At the r2SCAN level, Sb on Ge's site next to a vacancy of O in rutile GeO2 in P42/mnm shows a pairing energy ((Sb_Ge–V_O)^{+3} from Sb_Ge^{+1} + V_O^{+2}, positive means attraction) of -1.42 eV and a pairing energy ((Sb_Ge–V_O)^{+1} from Sb_Ge^{+1} + V_O^{0}, positive means attraction) of 1.29 eV.

According to r2SCAN, tetragonal Sr2ScRh4Sb3 in P-4m2, no. 115 has a real permittivity ε′ at 633 nm of 3.1 and an optical dielectric constant (imaginary part, 633 nm) of 11.